First-principles data

| Compound | Symmetry | System | Method | Remark | Result |
|---|---|---|---|---|---|
| Pd<sub>2</sub>ZnSi | Cmcm | - | r²SCAN | - | mean atoms-in-molecules (AIM) charge on Pd -0.59 e; mean atoms-in-molecules (AIM) charge on Zn 0.49 e; mean atoms-in-molecules (AIM) charge on Si 0.69 e |
| LaCuSb | P-6m2 | - | r²SCAN | - | light transmittance τ<sub>v</sub> of a 10 nm layer 38 %; hyperbolic window width 0.00 eV; mean interband ε″ (800–2500 nm) 5.3 |
| LiAlBr4 | I-4 | - | r2SCAN with spin–orbit coupling | - | spin splitting of the valence band 0.00 meV; valence-band spin-splitting constant 0.10 eV Å; spin splitting of the conduction band 0.00 meV |
| BaCuZn2F8 | P-1 | - | HSE06 | - | largest sphere-integrated Cu moment magnitude 0.83 Bohr magnetons |
| ordered CGe<sub>0.5</sub>Si<sub>4.5</sub> | P3m1 | - | r²SCAN | - | minimum optical phonon frequency ω<sub>min</sub> at the Γ point (imaginary modes negative) 70.83 1/cm |
| Ca<sub>2</sub>Zn<sub>4</sub>In<sub>3</sub>Al | P-4m2 | - | r²SCAN | - | free-carrier plasma energy without interband screening 5.93 eV; lowest unscreened intraband plasma energy over electric-field directions 5.39 eV; lowest plasmon energy 11.89 eV; plasmonic figure of merit −ε′/ε″ at 633 nm 0.02; solar-weighted absorptance of an optically thick sample 38 %; light transmittance τ<sub>v</sub> of a 10 nm layer 20 % |
| Sc<sub>4</sub>GeSe<sub>3</sub> | I4/mmm | - | r²SCAN | - | phonon energy ħω below which 50% of the resistivity ρ(77 K) arises 19 meV |
| CsMgI<sub>3</sub> | P6<sub>3</sub>/mmc | - | r2SCAN+rVV10 | - | energy above the hull (EAH) 0.0 meV atom⁻¹; atomisation energy per atom 2.87 eV/atom; mass density 4.46 g/cm^3; formation energy per atom including spin-orbit coupling -1.462 eV/atom |
| Sc2MgRh | Immm | - | r²SCAN | - | ΔH<sub>f</sub> -0.47 eV/atom |
| CaCu<sub>3</sub>O<sub>4</sub> | Cmmm | - | r²SCAN | - | bulk/shear modulus ratio 2.34; longitudinal wave speed c<sub>L</sub> 5.85 km/s; v<sub>t</sub> 3.05 km/s; Debye-averaged speed of sound 3.42 km/s; Θ<sub>D</sub> 444 K; minimum phonon thermal conductivity 1.3 W m-1 K-1 |
| TaSbO<sub>5</sub> | C2/c | - | HSE06 | - | computed band gap 4.40 eV |
| CaHf15O31 | P1 | - | r²SCAN | - | ΔH<sub>f</sub> -3.72 eV/atom |
| Co2Te5 | C2/c | - | r²SCAN | - | μ_Co 0.73 Bohr magnetons |
| largely disordered AlLu–a-HfO<sub>2</sub> interface, with 4.5 interfacial O atoms per nm² | - | - | r²SCAN | a learned potential made the glass; this method failed its lab check | EWF 3.355 eV |
| Ba<sub>3</sub>As<sub>2</sub>P<sub>4</sub>O<sub>16</sub> | C2/c | N substitutional on O, 8f position, fractional coordinates 0.16, 0.43, 0.34, synthesis conditions most favouring the defect | r2SCAN with HSE06 band edges | - | formation energy ΔE<sub>f</sub> with the Fermi level at the center of the bandgap 2.07 eV |
| non-crystalline Zr<sub>0.53</sub>Hf<sub>0.32</sub>Si<sub>0.15</sub>O<sub>x</sub>N<sub>y</sub> (N/(N+O) = 0.38) | - | - | r2SCAN+rVV10 | a learned potential made the glass | ρ 6.61 g/cm^3 |
| AgAuAl | Fmm2 | - | LDA | - | DOS near E<sub>F</sub> (about ±0.4 eV) 0.245 states/eV per atom |
| (1 0 0) In<sub>2</sub>GaTe<sub>2</sub>Se surface | I4mm | 8.4-Å-thick slab | v2-sregTM | - | work function 4.55 eV |
| V<sub>4</sub>O<sub>9</sub> | Pnma | +1% uniaxial deformation along [010] | HISS | doubtful | computed band gap 1.93 eV |
| Ba<sub>2</sub>GeTe<sub>3</sub> | P-3m1 | - | PBEsol | - | effective mass of electrons 0.23 m0 |
| SrAl2Sb2 | R-3m | at 600 K | r2SCAN+rVV10 | - | upper cut-off frequency enclosing 50% of the integrated spectral thermal conductivity κ(ω) 63 1/cm; upper cut-off frequency enclosing 90% of the integrated spectral thermal conductivity κ(ω) 103 1/cm |
| (1 0 3) SmMn<sub>2</sub>Si<sub>2</sub> surface | I4/mmm | Mn-terminated, with Si beneath | r²SCAN | - | direction-averaged surface stress (tensile positive) 0.7 N/m |
| Nb<sub>2</sub>Pt<sub>2</sub>GeSi | Pmc2<sub>1</sub> | - | PET-OMat-S (machine-learned potential) | - | atomic volume 15.9 Å3/atom |
| Co<sub>2</sub>RhPt<sub>2</sub> | I4/mmm | - | r²SCAN | - | ΔH<sub>f</sub> -0.07 eV/atom |
| C5H5NS | P21/c | - | r2SCAN+rVV10 | - | energy above the hull (EAH) 183 meV atom⁻¹; atomisation energy per atom 4.86 eV/atom; mass density 1.50 g/cm^3 |
| Ba<sub>4</sub>Pd<sub>3</sub>Si | Pmm2 | - | r²SCAN | - | electronic density of states at the Fermi level N(E<sub>F</sub>) 0.50 per eV per atom |
| Gd<sub>6</sub>IrO<sub>12</sub> | R-3 | - | r²SCAN | - | Gd RMS displacement per axis at 298 K 0.067 Å; Ir RMS displacement per axis at 298 K 0.054 Å; O RMS displacement per axis at 298 K 0.080 Å |
| B2 TiCu | - | - | r²SCAN | - | net magnetization 0.49 Bohr magnetons per atom |
| Sc4ZrIn2 | P-1 | - | r²SCAN | - | per-atom electron population of the occupied In(5p) states 2.7; DOS-weighted average of E − E<sub>F</sub> over occupied In 5p states -2.00 eV |
| ordered Mg<sub>0.5</sub>Zn<sub>0.5</sub>Zr | P4mm | - | r²SCAN | - | CIELAB lightness 80; colour parameter a* 2; b* 1; CIE 1976 a,b chroma 2 |
| BaV2(P2O7)2 | P-1 | - | r2SCAN+U | - | paramagnetic Curie temperature θ<sub>p</sub> 3.3 K |
| RuIr<sub>2</sub>Sn<sub>7</sub> | Fmm2 | - | r²SCAN | - | per-atom electron population of the occupied Sn(5p) states 2.5; DOS-weighted average of E − E<sub>F</sub> over occupied Sn 5p states -3.90 eV |